K2PdH4 in I4/mmm
functional: r2SCAN shifted to the HSE06 gap
direct-transition absorption onset at α = 1 × 10⁴ cm⁻¹: 3.91 eV
computed optical absorption onset relative to Eg: 0.00 eV
direct-transition absorption onset at α = 10 × 10⁴ cm⁻¹: 4.42 eV
α at 589 nm (direct transitions only): 0.00 per μm
ideal solar conversion efficiency of a 0.5 micron thick PV cell without phonon-assisted absorption: 0.1 %

Mg2Ni3Ir in P63/mmc
functional: r2SCAN meta-GGA
L* (CIELAB colour): 82
CIELAB a* (+ red, − green): 1
CIE b*: 2
C*: 3

Ca₄BiNSe in Cmcm
functional: r2SCAN+rVV10
Bi 6s orbital occupancy per atom: 1.8
VBM-referenced center of mass of the occupied Bi 6s partial DOS: -10.08 eV
Bi 6p orbital occupancy per atom: 5.0
VBM-referenced center of mass of the occupied Bi 6p partial DOS: -1.43 eV
N 2p orbital occupancy per atom: 4.9
VBM-referenced center of mass of the occupied N 2p partial DOS: -1.61 eV

SrAuIn₄ in Cmcm
functional: r2SCAN meta-GGA
root-mean-square Fermi speed ⟨v_F²⟩^(1/2): 8.51 10⁵ m/s
intraband plasma frequency for a-axis polarisation: 5.07 eV
plasma energy along the b direction: 4.33 eV
plasma energy along the c direction: 4.47 eV